DFT results

r2SCAN+rVV10 predicts that GaP3Y2 (Imm2, No. 44) has a net moment of 0.00 μB/formula unit.
r2SCAN+rVV10 predicts that CsPt2Sb2 (I4/mmm, No. 139) has a M_tot per f.u. of 0.00 Bohr magnetons.
PBEsol predicts that CoCuPdSn (Pmm2, No. 25) (remark: another spin order may be lower) has a total magnetic moment of 0.96 μB per formula unit.
r2SCAN predicts that Li3NiGa2 (P3m1) has a total magnetic moment per formula unit of 0.00 μB.
r2SCAN gives CaMgB4O8 (C2) a total spin moment per formula unit of 0.00 μB.
r2SCAN predicts that CrIr2V (P4/mmm, No. 123) has a net moment per formula unit of 0.00 μB.
r2SCAN gives Co5W (Cmmm, No. 65) (remark: another spin order may be lower) a total magnetic moment of 6.02 μB per formula unit.
PBEsol predicts that Mn2O4Si (Fd-3m, No. 227) (remark: not the ground state) has a net magnetic moment of 9.79 μB/formula unit.